First-principles data

BLYP run on wurtzite MgTe [P63mc] finished: unit cell volume (Z = 2) = 145.2 Å³, volume per atom = 36.31 Å³
DFT-PBEsol run on rocksalt AgF finished: volume of the unit cell (8 atoms) = 116.2 Å³